DFT results

According to r2SCAN+rVV10, the mercury gallium chloride HgGaCl$_4$ (space group P$\bar{1}$) has an occupation n_5d per Hg atom of 10, a band center ε_5d − E$_{VBM}$ of occupied Hg states of -5.12 eV, an occupation n_4s per Ga atom of 0.9, a band center ε_4s − E$_{VBM}$ of occupied Ga states of -8.32 eV, an occupation n_4p per Ga atom of 1.5 and an occupation n_3p per Cl atom of 5.4.
At the r2SCAN level, intermetallic TiTa$_4$Nb$_5$ (space group P4/mmm) shows an occupation n_3d per Ti atom of 2.8, an occupied Ti 3d band centre relative to E$_F$ of -1.18 eV, an occupation n_5d per Ta atom of 4.0, an occupied Ta 5d band centre relative to E$_F$ of -1.66 eV, an occupation n_4d per Nb atom of 4.3 and an occupied Nb 4d band centre relative to E$_F$ of -1.68 eV.
According to r2SCAN, Pt3Au2In8 (space group Cmmm) has an occupation n_5p per In atom of 2.0 and an occupied In 5p band centre relative to E$_F$ of -3.95 eV.
According to r2SCAN, the cesium rubidium zinc fluoride Cs$_3$RbZn$_2$F$_9$ (space group P$\bar{3}$m1) has an occupation n_5p per Cs atom of 5.9, an occupied Cs 5p band centre relative to E$_F$ of -5.02 eV, an occupation n_4p per Rb atom of 5.9, an occupied Rb 4p band centre relative to E$_F$ of -7.64 eV, an occupation n_3d per Zn atom of 9.8 and an occupied Zn 3d band centre relative to E$_F$ of -4.01 eV.
According to r2SCAN, intermetallic CaNi$_2$Sn (space group Pmma) has an occupation n_3d per Ni atom of 9.0, an occupied Ni 3d band centre relative to E$_F$ of -1.71 eV, an occupation n_5s per Sn atom of 1.6, an occupied Sn 5s band centre relative to E$_F$ of -7.70 eV, an occupation n_5p per Sn atom of 3.3 and an occupied Sn 5p band centre relative to E$_F$ of -2.89 eV.
According to r2SCAN+rVV10, AgCl<sub>6</sub>InK<sub>2</sub> (space group P2<sub>1</sub>/c) has an occupation n_5p per In atom of 1.4, an occupation n_3p per Cl atom of 5.6 and a band center ε_3p − E$_{VBM}$ of occupied Cl states of -2.31 eV.
At the r2SCAN+rVV10 level, the tantalum niobium selenide TaNb$_2$Se$_6$ (space group C2/m) shows an occupation n_5d per Ta atom of 3.7, an occupation n_4d per Nb atom of 4.1, an occupied Nb 4d band centre relative to E$_F$ of -3.08 eV, an occupation n_4p per Se atom of 4.3 and an occupied Se 4p band centre relative to E$_F$ of -3.45 eV.
According to r2SCAN+rVV10, C13H12Cl2N4OPb (space group P-1) has an occupation n_3p per Cl atom of 5.6 and a band center ε_3p − E$_{VBM}$ of occupied Cl states of -1.50 eV.
At the r2SCAN+rVV10 level, the lanthanum platinum telluride La$_5$PtTe$_2$ (space group Pbam) shows an occupation n_5d per La atom of 2.3, an occupied La 5d band centre relative to E$_F$ of -1.99 eV, an occupation n_4f per La atom of 0.2, an occupied La 4f band centre relative to E$_F$ of -1.90 eV, an occupation n_5d per Pt atom of 8.7 and an occupied Pt 5d band centre relative to E$_F$ of -3.90 eV.
According to r2SCAN, the calcium palladium antimonide Ca$_2$Pd$_4$Sb$_3$ (space group Cmce) has an occupation n_4d per Pd atom of 9.5, an occupied Pd 4d band centre relative to E$_F$ of -3.30 eV, an occupation n_5s per Sb atom of 1.7, an occupied Sb 5s band centre relative to E$_F$ of -9.84 eV, an occupation n_5p per Sb atom of 3.7 and an occupied Sb 5p band centre relative to E$_F$ of -3.65 eV.
At the r2SCAN+rVV10 level, Fr$_6$OTe$_2$ (space group P$\bar{3}$m1) shows an occupation n_2p per O atom of 5.4, a band center ε_2p − E$_{VBM}$ of occupied O states of -0.23 eV, an occupation n_5s per Te atom of 1.9, a band center ε_5s − E$_{VBM}$ of occupied Te states of -9.14 eV, an occupation n_5p per Te atom of 5.3 and a band center ε_5p − E$_{VBM}$ of occupied Te states of -0.57 eV.
At the r2SCAN+rVV10 level, Ag<sub>2</sub>Pb<sub>2</sub>S<sub>6</sub>U (space group C2/m) shows an occupation n_4d per Ag atom of 9.8, a band center ε_4d − E$_{VBM}$ of occupied Ag states of -3.58 eV, an occupation n_6s per Pb atom of 1.9, a band center ε_6s − E$_{VBM}$ of occupied Pb states of -6.78 eV, an occupation n_6p per Pb atom of 1.5 and an occupation n_6d per U atom of 2.9.
According to r2SCAN, Zr3Ni8Zn (space group R3m) has an occupation n_4d per Zr atom of 3.2, an occupied Zr 4d band centre relative to E$_F$ of -2.81 eV, an occupation n_3d per Ni atom of 8.8, an occupied Ni 3d band centre relative to E$_F$ of -2.24 eV, an occupation n_3d per Zn atom of 9.9 and an occupied Zn 3d band centre relative to E$_F$ of -7.52 eV.
At the r2SCAN level, the lanthanum scandium platinum silicide LaScPt$_2$Si$_2$ (space group P$\bar{3}$m1) shows an occupation n_5d per Pt atom of 8.9, an occupied Pt 5d band centre relative to E$_F$ of -3.97 eV, an occupation n_3p per Si atom of 3.0 and an occupied Si 3p band centre relative to E$_F$ of -3.29 eV.
At the r2SCAN+U level, the barium iron iridium oxide Ba$_4$FeIr$_2$O$_{10}$ (space group Cmc2$_1$) shows an occupation n_2p per O atom of 5.1 and an occupied O 2p band centre relative to E$_F$ of -3.37 eV.
At the r2SCAN level, intermetallic Sr$_2$Ag$_3$In$_4$Al (space group P$\bar{4}$m2) shows an occupation n_4d per Ag atom of 9.8, an occupied Ag 4d band centre relative to E$_F$ of -5.10 eV, an occupation n_5s per In atom of 1.3, an occupied In 5s band centre relative to E$_F$ of -5.56 eV, an occupation n_5p per In atom of 2.5 and an occupied In 5p band centre relative to E$_F$ of -2.33 eV.
According to r2SCAN, RhPdSn2 (space group Pmc21) has an occupation n_4d per Rh atom of 8.5, an occupied Rh 4d band centre relative to E$_F$ of -2.55 eV, an occupation n_4d per Pd atom of 9.3, an occupied Pd 4d band centre relative to E$_F$ of -3.48 eV, an occupation n_5s per Sn atom of 1.4 and an occupied Sn 5s band centre relative to E$_F$ of -7.60 eV.
According to r2SCAN, intermetallic U$_2$RuGa$_8$ (space group P4/mmm) has an occupation n_4s per Ga atom of 1.0, an occupied Ga 4s band centre relative to E$_F$ of -6.14 eV, an occupation n_4p per Ga atom of 1.8 and an occupied Ga 4p band centre relative to E$_F$ of -3.08 eV.
According to r2SCAN, the strontium iridium germanide SrIrGe (space group P6$_3$/mmc) has an occupation n_5d per Ir atom of 8.3, an occupied Ir 5d band centre relative to E$_F$ of -2.55 eV, an occupation n_4s per Ge atom of 1.6, an occupied Ge 4s band centre relative to E$_F$ of -9.13 eV, an occupation n_4p per Ge atom of 3.1 and an occupied Ge 4p band centre relative to E$_F$ of -3.33 eV.
According to r2SCAN+rVV10, SrCaRhGa (space group R3m) has an occupation n_4d per Rh atom of 8.7, an occupied Rh 4d band centre relative to E$_F$ of -2.35 eV, an occupation n_4s per Ga atom of 1.5, an occupied Ga 4s band centre relative to E$_F$ of -6.67 eV, an occupation n_4p per Ga atom of 2.5 and an occupied Ga 4p band centre relative to E$_F$ of -2.60 eV.
At the r2SCAN level, intermetallic MnNi$_2$Pd$_6$ (space group C2/m) shows an occupation n_3d per Mn atom of 5.5, an occupied Mn 3d band centre relative to E$_F$ of -2.80 eV, an occupation n_3d per Ni atom of 8.7, an occupied Ni 3d band centre relative to E$_F$ of -2.11 eV, an occupation n_4d per Pd atom of 9.3 and an occupied Pd 4d band centre relative to E$_F$ of -2.84 eV.
According to r2SCAN, LaNiPdSb2 (space group P4/nmm) has an occupation n_5d per La atom of 2.2, an occupied La 5d band centre relative to E$_F$ of -2.48 eV, an occupation n_4f per La atom of 0.2, an occupied La 4f band centre relative to E$_F$ of -1.71 eV, an occupation n_3d per Ni atom of 9.0 and an occupied Ni 3d band centre relative to E$_F$ of -1.69 eV.
According to r2SCAN, the yttrium gallium aluminum germanide Y$_3$Ga$_3$AlGe$_2$ (space group P$\bar{6}$2m) has an occupation n_3p per Al atom of 2.0, an occupied Al 3p band centre relative to E$_F$ of -4.33 eV, an occupation n_4s per Ge atom of 1.3, an occupied Ge 4s band centre relative to E$_F$ of -9.07 eV, an occupation n_4p per Ge atom of 2.9 and an occupied Ge 4p band centre relative to E$_F$ of -3.09 eV.
At the r2SCAN level, the copper gold sulfide Cu$_3$AuS$_2$ (space group P1) shows an occupation n_3d per Cu atom of 9.7, a band center ε_3d − E$_{VBM}$ of occupied Cu states of -2.46 eV, an occupation n_5d per Au atom of 9.6, a band center ε_5d − E$_{VBM}$ of occupied Au states of -4.39 eV, an occupation n_3p per S atom of 4.9 and a band center ε_3p − E$_{VBM}$ of occupied S states of -4.82 eV.
According to r2SCAN, Ta2CoSi2 (space group C2/m) has an occupation n_5d per Ta atom of 4.2, an occupied Ta 5d band centre relative to E$_F$ of -2.96 eV, an occupation n_3d per Co atom of 8.0, an occupied Co 3d band centre relative to E$_F$ of -2.40 eV, an occupation n_3p per Si atom of 2.9 and an occupied Si 3p band centre relative to E$_F$ of -4.58 eV.
According to r2SCAN, the zirconium indium antimonide Zr$_5$InSb$_3$ (space group P6$_3$/mcm) has an occupation n_4d per Zr atom of 3.3, an occupied Zr 4d band centre relative to E$_F$ of -2.16 eV, an occupation n_5s per In atom of 1.1, an occupied In 5s band centre relative to E$_F$ of -6.39 eV, an occupation n_5p per In atom of 2.2 and an occupied In 5p band centre relative to E$_F$ of -3.05 eV.
According to r2SCAN, the zirconium copper arsenide Zr$_4$CuAs (space group P4/mcc) has an occupation n_4d per Zr atom of 3.1, an occupied Zr 4d band centre relative to E$_F$ of -1.53 eV, an occupation n_3d per Cu atom of 9.6, an occupied Cu 3d band centre relative to E$_F$ of -3.48 eV, an occupation n_4s per As atom of 1.5 and an occupied As 4s band centre relative to E$_F$ of -11.98 eV.
According to r2SCAN, the yttrium iron carbide Y$_2$Fe$_{17}$C$_2$ (space group C2/m) has an occupation n_4d per Y atom of 2.3, an occupied Y 4d band centre relative to E$_F$ of -2.58 eV, an occupation n_3d per Fe atom of 6.7, an occupied Fe 3d band centre relative to E$_F$ of -2.60 eV, an occupation n_2p per C atom of 3.5 and an occupied C 2p band centre relative to E$_F$ of -4.57 eV.
According to r2SCAN, CaAuZn2Sn (space group I4mm) has an occupation n_5d per Au atom of 9.8, an occupied Au 5d band centre relative to E$_F$ of -4.91 eV, an occupation n_3d per Zn atom of 10, an occupied Zn 3d band centre relative to E$_F$ of -7.42 eV, an occupation n_5s per Sn atom of 1.7 and an occupied Sn 5s band centre relative to E$_F$ of -7.49 eV.
At the r2SCAN+U level, Sr$_3$Mn$_2$O$_5$Cl$_2$ (space group I4/mmm) shows an occupation n_3d per Mn atom of 5.0, an occupied Mn 3d band centre relative to E$_F$ of -4.39 eV, an occupation n_2p per O atom of 5.2, an occupied O 2p band centre relative to E$_F$ of -3.79 eV, an occupation n_3p per Cl atom of 5.7 and an occupied Cl 3p band centre relative to E$_F$ of -4.68 eV.
According to r2SCAN+rVV10, Cs2AgTaS4 (space group Fddd) has an occupation n_5p per Cs atom of 6.0, a band center ε_5p − E$_{VBM}$ of occupied Cs states of -7.71 eV, an occupation n_4d per Ag atom of 9.8, a band center ε_4d − E$_{VBM}$ of occupied Ag states of -3.33 eV, an occupation n_5d per Ta atom of 3.7 and an occupation n_3p per S atom of 4.8.
According to r2SCAN+rVV10, the cadmium beryllium telluride CdBeTe$_2$ (space group Pna2$_1$) has an occupation n_4d per Cd atom of 10, a band center ε_4d − E$_{VBM}$ of occupied Cd states of -8.44 eV, an occupation n_5s per Te atom of 1.6, a band center ε_5s − E$_{VBM}$ of occupied Te states of -11.06 eV, an occupation n_5p per Te atom of 4.6 and a band center ε_5p − E$_{VBM}$ of occupied Te states of -2.39 eV.